First-principles data

r²SCAN+rVV10 predicts that Nb<sub>3</sub>Ru<sub>5</sub>Ti<sub>2</sub> (space group P4/mmm, #123) has a cell volume (10 atoms) of 150.8 Å³.
r²SCAN+rVV10 predicts that Br<sub>3</sub>H<sub>3</sub>SSn (space group Pmc2<sub>1</sub>, #26) has a cell volume V of 377.6 Å³ and a number of atoms in the cell of 16.
GGA-PBEsol gives Al<sub>2</sub>As<sub>3</sub>In<sub>2</sub>P (space group C2/m, #12) a cell volume of 315.6 Å³ and a number of formula units Z of 2.
PET-OMat-S (machine-learned potential) predicts that C<sub>3</sub>Ga<sub>2</sub>V<sub>5</sub> (space group R-3m, #166) has a unit cell volume (hexagonal axes, 30 atoms) of 343.3 Å³.
PET-MAD-S 1.6 (machine-learned potential) gives La2Pd2Pb (space group P4/mbm) a cell volume of 257.3 Å³, a number of atoms in the cell of 10 and a volume per atom of 25.73 Å³.
r²SCAN gives NbNi<sub>2</sub>Zn<sub>3</sub> (space group P4/mmm, #123) a volume of the unit cell of 77.94 Å³ and a number of formula units Z of 1.
r²SCAN+rVV10 predicts that Ba4Te3 (space group I-43d) has a conventional cell volume of 1106 Å³ and a number of formula units Z of 4.
GGA-PBEsol gives V (space group Im-3m) a volume of the conventional unit cell (2 atoms) of 25.89 Å³.
r²SCAN gives Al<sub>3</sub>O<sub>7</sub>PrSr (space group Cmm2, #35) a volume of the conventional unit cell (48 atoms) of 645.1 Å³ and a volume per atom of 13.44 Å³.
r²SCAN+D3(BJ) gives HfPtSe<sub>6</sub>Zr (space group P3m1, #156) a conventional cell volume (9 atoms) of 216.4 Å³.
vdW-DF-C09 gives Cd<sub>2</sub>CuInSe<sub>4</sub> (space group Cm, #8) a conventional cell volume of 426.0 Å³, a number of atoms in the cell of 16 and a volume per atom of 26.62 Å³.
GGA-PBE gives AlZn (space group R-3m, #166) a unit cell volume (hexagonal axes) of 95.37 Å³, a number of formula units Z of 3 and a volume per atom of 15.89 Å³.
r²SCAN gives Al<sub>2</sub>CoFe<sub>4</sub> (space group R-3m, #166) (remark: doubtful) a cell volume (hexagonal axes) of 250.8 Å³ and a number of atoms in the cell of 21.
r²SCAN gives AgTcO2F4 (space group P-421m) a cell volume of 241.8 Å³, a number of formula units Z of 2 and a volume per atom of 15.11 Å³.
r²SCAN+rVV10 predicts that Cr2UO6 (space group P-31m) has a unit cell volume (9 atoms) of 99.09 Å³ and a volume per atom of 11.01 Å³.
GGA-PBEsol gives La2CuAuZn4Sn2 (space group Amm2) a unit cell volume (Z = 2) of 413.5 Å³.
PET-OMat-S (machine-learned potential) predicts that Nowotny–Juza CdLiP has a volume of the unit cell of 230.3 Å³ and a number of atoms in the cell of 12.
r²SCAN predicts that F<sub>2</sub>HOSc (space group Pmc2<sub>1</sub>, #26) has a conventional cell volume (Z = 2) of 126.2 Å³ and a volume per atom of 12.62 Å³.
GGA-PBE gives CuPt-ordered AsGa<sub>2</sub>Sb (space group R3m, #160) a unit cell volume (hexagonal axes) of 323.0 Å³, a number of atoms in the cell of 12 and a volume per atom of 26.92 Å³.
rSCAN gives BaCuSb (space group P-6m2) a unit cell volume of 87.69 Å³ and a number of formula units Z of 1.
GGA-PBEsol predicts that AsBaCa (space group I4/mmm, #139) has a conventional cell volume (12 atoms) of 361.4 Å³.
r²SCAN predicts that As<sub>2</sub>BiPd<sub>7</sub> (space group Fmmm, #69) has a unit-cell volume of 682.6 Å³ and a number of atoms in the cell of 40.
r²SCAN+U predicts that Cr<sub>3</sub>Cs<sub>2</sub>F<sub>12</sub>Mn (space group R-3m, #166) has a volume of the unit cell (hexagonal axes, 54 atoms) of 869.4 Å³ and a volume per atom of 16.10 Å³.
r²SCAN+rVV10 gives LaTe<sub>4</sub>Y<sub>2</sub> (space group Cmcm, #63) a cell volume V (28 atoms) of 925.7 Å³.
vdW-DF3-opt2 gives BiNbTi<sub>2</sub>Zr<sub>4</sub> (space group Amm2, #38) a volume of the unit cell (Z = 2) of 332.0 Å³.
GGA-PBEsol gives NiRu<sub>2</sub>Sc<sub>3</sub>Sn<sub>3</sub> (space group P-62m, #189) a unit cell volume of 159.6 Å³ and a number of atoms in the cell of 9.
HSE gives CuGe2O5 (space group Pnma) a volume of the unit cell of 432.3 Å³ and a number of atoms in the cell of 32.
MACE-MPA-0 (machine-learned potential) gives Co<sub>3</sub>Ge<sub>2</sub> (space group R-3m, #166) a unit cell volume (hexagonal axes, Z = 6) of 390.4 Å³ and a volume per atom of 13.01 Å³.
r²SCAN gives MgHf2CoNi2Sb3 (space group Pnma) a cell volume (Z = 4) of 643.3 Å³ and a volume per atom of 17.87 Å³.
r²SCAN gives TlPO3 (space group P-421c) a volume of the conventional unit cell of 735.2 Å³, a number of atoms in the cell of 40 and a volume per atom of 18.38 Å³.
GGA-PBEsol predicts that CoNbO<sub>6</sub>Pb<sub>2</sub> (space group Fm-3m, #225) has a unit-cell volume (Z = 4) of 469.6 Å³.
r²SCAN+rVV10 gives tellurium disulfide (TeS<sub>2</sub>) (space group P-3m1, #164) a cell volume V of 73.62 Å³ and a number of formula units Z of 1.